CsF$_6$I (space group R$\bar{3}$m, no. 166) by r2SCAN meta-GGA -> unit cell volume (hexagonal axes) 475.6 Å³, number of formula units Z 3
Sn3Se4 (space group C2/m) by r2SCAN+rVV10 -> unit cell volume 379.1 Å³, number of atoms in the cell 14, volume per atom 27.08 Å³